Computed values

Task: estimate the r2SCAN meta-GGA result for Zr2Bi (C2/m).
Answer: volume of the conventional unit cell (12 atoms) 292.9 Å³

Task: estimate the r2SCAN meta-GGA result for intermetallic LiScCu4 (F-43m).
Answer: unit cell volume (Z = 4) 331.8 Å³

Task: estimate the HSE06 hybrid DFT result for KBa2InBr6 (R3).
Answer: volume of the unit cell (hexagonal axes, 30 atoms) 1305 Å³ and volume per atom 43.49 Å³

Q: What does MACE-MPA-0+D3(BJ) (machine-learned potential) give for Ga4In3P6As (R3m)?
A: The unit cell volume (hexagonal axes) is 967.3 Å³, the number of atoms in the cell is 42 and the volume per atom is 23.03 Å³.

Q: What does r2SCAN+rVV10 give for LaAg2Bi2 (Cmcm)?
A: The unit cell volume is 518.2 Å³ and the number of formula units Z is 4.

Q: What does GGA-PBE give for Lu3GaO6 (Cmc21)?
A: The unit cell volume is 515.2 Å³, the number of formula units Z is 4 and the volume per atom is 12.88 Å³.

Task: estimate the GGA-PBEsol result for Si3C4 (C2/m).
Answer: cell volume 278.9 Å³ and number of formula units Z 4

Q: What does r2SCAN meta-GGA give for Ba3B2As4 (P212121)?
A: The unit cell volume (Z = 4) is 1150 Å³.

Task: estimate the GGA-PBEsol result for In8Al2N8BiSb (Pm).
Answer: volume of the unit cell 355.3 Å³ and number of formula units Z 1

Task: estimate the GGA-PBEsol result for Sr2Cu2BiSb (strontium copper bismuth antimonide) (C2/m).
Answer: unit cell volume 622.4 Å³ and number of formula units Z 4

Task: estimate the PET-MAD-S 1.6 (machine-learned potential) result for HfSi4C5 (I-4).
Answer: cell volume (Z = 2) 225.5 Å³

Task: estimate the r2SCAN+rVV10 result for MgInAlS4 (magnesium indium aluminum sulfide) (I-4).
Answer: unit-cell volume (14 atoms) 330.8 Å³

Task: estimate the GGA-PBEsol result for scheelite-type MoBaO4 (I41/a).
Answer: unit cell volume (Z = 4) 392.0 Å³

Task: estimate the r2SCAN+rVV10 result for InGaZnO4 (indium gallium zinc oxide) (R3m).
Answer: unit cell volume (hexagonal axes, Z = 3) 242.6 Å³

Task: estimate the GGA-PBEsol result for MgCo2B2 (magnesium cobalt boride) (I4/mmm).
Answer: cell volume V 95.91 Å³, number of formula units Z 2 and volume per atom 9.591 Å³

Q: What does DFT-LDA give for ZrMoS4 (zirconium molybdenum sulfide) (C2/m)?
A: The cell volume V (Z = 2) is 219.2 Å³.

Q: What does r2SCAN meta-GGA give for Al2SrSb2O7 (R32)?
A: The conventional cell volume (hexagonal axes, Z = 3) is 581.0 Å³ and the volume per atom is 16.14 Å³.

Q: What does r2SCAN meta-GGA give for Ti3FeC4 (titanium iron carbide) (Cmmm)?
A: The unit-cell volume (Z = 2) is 154.4 Å³ and the volume per atom is 9.650 Å³.

Task: estimate the GGA-PBE result for fcc Ni.
Answer: unit cell volume (4 atoms) 43.46 Å³

Q: What does vdW-DF2 give for MoWSe2Te2 (C2/m)?
A: The cell volume (24 atoms) is 635.8 Å³ and the volume per atom is 26.49 Å³.

Q: What does GGA-PBEsol give for AlInPBi (Pmm2)?
A: The volume of the unit cell is 112.7 Å³ and the number of formula units Z is 1.

Q: What does r2SCANh give for Rb2Ge2S5 (C2/c)?
A: The conventional cell volume (72 atoms) is 2146 Å³.

Q: What does MACE-MPA-0 (machine-learned potential) give for CrN (chromium nitride) (P-6m2)?
A: The unit cell volume (Z = 1) is 15.98 Å³.

Task: estimate the GGA-PBEsol result for TiWTa2Ge4Si4 (C222).
Answer: volume of the unit cell (24 atoms) 354.3 Å³